With HSE06, we obtain for pyrochlore La2Ir2O7 a sizes of the largest moments within atomic spheres (Ir) of 0.53 μB and a sizes of the largest moments within atomic spheres (O) of 0.10 μB.

With r2SCAN, we obtain for Ag4Au2Sn (#12) a field gradient Vzz (Ag) of -4.26 ×10²¹ V/m², a field gradient's asymmetry (Ag) of 0.48, a field gradient Vzz (Sn) of 11.0 ×10²¹ V/m² and a field gradient's asymmetry (Sn) of 0.12.

Calculations on Mg4MnPt5 (#123) with r2SCAN (remark: metallic, and in good metals electrons carry most of the heat) yield a bulk over shear modulus of 2.07, a longitudinal sound speed of 4.41 km/s, a transverse sound speed of 2.39 km/s, a mean sound speed of 2.67 km/s, a Debye temperature of 320 K and a minimum lattice thermal conductivity of 0.83 W/(m K).

Calculations on titanium(II) telluride (#62) with HSE06 yield an energy of formation of -0.8 eV per atom.

With HSE06, we obtain for a H interstitial in tetragonal magnesium difluoride a transition level above valence band (+1/-1) of 6.76 eV and a transition level below conduction band (+1/-1) of 2.71 eV.

Calculations on Sc6ZnIn5 (#65) with r2SCAN yield a states at the Fermi level of 0.49 per eV per atom.

With r2SCAN, we obtain for Hf2PdPt5 (#55) a volume of 16 Å³ per atom.

With r2SCAN, we obtain for LaPtGe2Si (#107) a density of states within about 0.2 eV of the Fermi level of 0.249 states/eV per atom.

With r2SCAN+SOC, we obtain for BaSrZnP2 (Cmc21) a valence spin splitting of 0.00 meV, a valence spin splitting coefficient α of 0.09 eV Å and a conduction spin splitting of 0.00 meV.

Calculations on K2VSe3 (#2) with r2SCAN+rVV10 yield a distance to the next valence band of its spin of 0.00 eV.

Calculations on ScPd6Zn3 (P21/m) with r2SCAN yield a resistivity times mean free path along worst axis of 31.3 ×10⁻¹⁶ Ω m².

Calculations on GeC (P-6m2) (-1% biaxial strain in the (0001) plane) with HSEsol yield a theoretical smallest direct gap of 2.563 eV.

Calculations on RbLiTeI6 (P312) with r2SCAN+rVV10 yield a field gradient's asymmetry (Te) of 0.00, a field gradient Vzz (I) of 61.4 ×10²¹ V/m², a field gradient's asymmetry (I) of 0.15, a quadrupole coupling size (I) of 1022 MHz and a highest NQR line (I) of 305 MHz.

Calculations on La6As3TeSe2 (#12) with r2SCAN+rVV10 yield a bulk modulus of 70 GPa.

Calculations on Cr on the Ta site in B-tantalum(V) oxide with r2SCAN with HSE06 band edges yield an emission width at 300 K (electron capture at charge -1) of 0.74 eV.

Calculations on SrGe5(P2Se6)3 (Pc) with HSE06 yield a theoretical band gap of 2.2 eV.